[r2SCAN+rVV10] ZnSnSe2 (P-6m2) (remark: doubtful: the cell isn't fully relaxed): unit cell volume = 244.6 Å³, number of formula units Z = 2
[vdW-DF-cx] Y4PdCu2Zn (R-3m): unit cell volume (hexagonal axes, Z = 3) = 492.1 Å³
[OFR2] CoNi2Ga3 (P4/mmm, #123): unit cell volume (6 atoms) = 69.85 Å³, volume per atom = 11.64 Å³
[r2SCAN meta-GGA] YPtGe (Pnma): unit cell volume (12 atoms) = 232.4 Å³, volume per atom = 19.37 Å³
[r2SCAN meta-GGA] ZrCo2Ag (P3): unit cell volume (Z = 15) = 894.0 Å³
[r2SCAN meta-GGA] InS (Pm-3m, #221): unit cell volume (Z = 1) = 41.12 Å³
[r2SCAN meta-GGA] Li2SnTeO6 (R3): unit cell volume (hexagonal axes, 30 atoms) = 309.6 Å³
[r2SCAN meta-GGA] antiperovskite Ti3InC (Pm-3m): unit cell volume = 76.03 Å³, number of formula units Z = 1